DFT results

At the r2SCAN meta-GGA level, the (001) face of Y₅Ga₃ (P4/ncc) (terminated by Ga over 4 Y) shows an outward relaxation of surface Ga atoms relative to the slab center of -0.61 Å.

At the r2SCAN+rVV10 level, the (001) face of ScPSe₂S₂ (P1̄) (terminated by S over Se) shows an outward relaxation of surface S atoms relative to the slab center of 0.01 Å.

According to r2SCAN+rVV10, the (100) surface of DySb (Fm-3m) (ending in DySb over DySb) has an outward relaxation of surface Dy atoms relative to the slab center of -0.11 Å and an outward relaxation of surface Sb atoms relative to the slab center of 0.11 Å.

At the r2SCAN meta-GGA level, the (001) surface of ThP2 (Pnma) (ending in ThP over P) shows an outward relaxation of surface P atoms relative to the slab center of -0.05 Å.

At the r2SCAN meta-GGA level, the (100) face of body-centered cubic aluminium (terminated by a half layer of Al over Al) shows an outward relaxation of surface Al atoms relative to the slab center of -0.26 Å.

At the r2SCAN meta-GGA level, the (001) face of BaSn(AsO₄)₂ (C2/m) (terminated by a half layer of Ba over O) shows an outward relaxation of surface Ba atoms relative to the slab center of -0.34 Å.

According to r2SCAN+rVV10, the (102) surface of beta-V2O5 (P21/m) (ending in O over V, O, O, O, 2 O, 2 V, 2 O, V and O) has an outward relaxation of surface O atoms relative to the slab center of -0.10 Å.